First-principles data

* As4Se3Te3 (Cm), (100) biaxial strain, ε = -2%: PET-OMAD-S+D3(BJ) (machine-learned potential) strain energy per atom 4.873 meV per atom, average of the two in-plane principal stresses (tension taken as positive) -1.653 GPa
* SrCa2SnTe4 (P2/m): r2SCAN+rVV10 and r2SCAN Fröhlich polaron coupling constant for holes 3.15, hole polaron stabilization energy 58 meV, mean energy of the longitudinal polar phonons 18 meV